Computed values

MgSiP₂ (Pna2₁, no. 33) was studied in r²SCAN, where its rms displacement at 298 K (Mg, a) equals 0.111 Å, its rms displacement at 298 K (Mg, b) equals 0.101 Å, its rms displacement at 298 K (Mg, c) equals 0.109 Å, its rms displacement at 298 K (Si, a) equals 0.082 Å, its rms displacement at 298 K (Si, b) equals 0.083 Å and its rms displacement at 298 K (Si, c) equals 0.082 Å.